First-principles data

crystal & symmetry & system & theory & remark & surface energy σ [J m⁻²] \\
\hline
Sr$_{4}$ThO$_{2}$(O$_{2}$)$_{4}$ & I4/m & (0 0 1) slab & r2SCAN & - & 0.6 \\
ordered Ga$_{0.875}$Al$_{0.125}$Sb & F-43m & (1 0 0) slab, outermost layer half a layer of Ga, subsurface 4 Sb & r2SCAN+rVV10 & - & 0.9 \\
Ba2Pb & Pnma & (001) surface, 21.2 Å film & r2SCAN & - & 0.7 \\
Ti$_{3}$Zr$_{2}$C$_{2}$N$_{3}$ & C2/m & (1 0 0) slab, 9.0 Å film & MACE-MPA-0 (machine-learned potential) & - & 3.4 \\
NiGa$_{7}$(BF$_{4}$)$_{8}$ & P1 & (1 -2 0) slab & r2SCAN & perhaps lowered by a distortion & 0.1 \\
Ca-Rh-Bi compound CaRhBi$_{2}$ & P4/nmm & (1 0 0) slab, 6.8 Å film & r2SCAN+SOC & doubtful: it includes the strain energy of another functional's geometry & 0.6 \\
rutile tin dioxide & P4$_{2}$/mnm & (1 0 0) slab & r2SCAN & - & 1.5 \\
Sr$_{3}$Cu$_{3}$(PO$_{4}$)$_{4}$ & C2/c & (1 0 -1) slab, outermost layer SrO, subsurface O, P, O, O, Cu, O, PO, O, O, SrCu, O, O, PO, O, Cu, O, O, P, O, SrO, SrO, O, P, O, O, Cu, O and O & r2SCAN & - & 0.8 \\
CoNi2Sn4 & C2/m & (110) surface, 3.8 Å film & HSE06 & doubtful: it includes the strain energy of another functional's geometry & 0.8 \\
HgC$_{4}$F$_{6}$ & P-1 & (1 0 1) slab & r2SCAN+rVV10 & - & 0.1 \\
Y$_{8}$CoPd$_{7}$Sb$_{8}$ (yttrium cobalt palladium antimonide) & F-43m & (3 1 0) slab, no spin & r2SCAN+rVV10 & - & 1.4 \\
La$_{4}$N$_{2}$O & R-3m & (11-20) slab, 3.6 Å film & PBEsol & - & 0.7 \\
BaAl$_{2}$O(BO$_{3}$)$_{2}$ & R32 & (10-14) slab, outermost layer AlO, subsurface O & r2SCAN & - & 0.8 \\
Cs4PbO3 & P21 & (100) surface, ending in Cs over Cs and O & r2SCAN+rVV10 & - & 0.3 \\
Ag$_{3}$TaTe$_{4}$ (silver tantalum telluride) & P-43m & (1 1 0) slab & r2SCAN & - & 0.4 \\
orthorhombic YTiO$_{3}$ & - & (0 0 1) slab & r2SCAN & may be polar & 1.6 \\